{"formula": "Fe-Co-Ni compound FeCo₃Ni₃", "sg": "R3, #146", "xc": "r²SCAN", "conventional cell volume (hexagonal axes, Z = 3) [Å³]": 226.0}
{"formula": "Zr-Ti-V-Mn compound Zr₂TiV₆Mn₃", "sg": "Immm, #71", "xc": "r²SCAN", "unit cell volume [Å³]": 340.4, "number of formula units Z": 2}
{"formula": "Hg-In-Pb compound HgInPb", "sg": "P3m1, #156", "xc": "r²SCAN", "cell volume (3 atoms) [Å³]": 83.91, "volume per atom [Å³]": 27.97}
{"formula": "cobalt boride CoB", "sg": "I4₁/amd, #141", "xc": "HISS", "unit cell volume (16 atoms) [Å³]": 118.1}
{"formula": "ordered In₀.₂₅Ga₀.₇₅P", "sg": "P3m1, #156", "xc": "r²SCAN", "unit cell volume (8 atoms) [Å³]": 172.7}
{"formula": "lutetium nitride Lu₂N", "sg": "I4₁/amd, #141", "xc": "GGA-PBEsol", "cell volume V (Z = 4) [Å³]": 216.5}
{"formula": "ScB₃N₄", "sg": "P-6m2, #187", "xc": "rev-vdW-DF2", "unit cell volume (Z = 1) [Å³]": 86.68, "volume per atom [Å³]": 10.83}
{"formula": "zirconium silver germanide Zr₃Ag₄Ge₂", "sg": "P-62m, #189", "xc": "LDA", "unit cell volume (9 atoms) [Å³]": 158.6}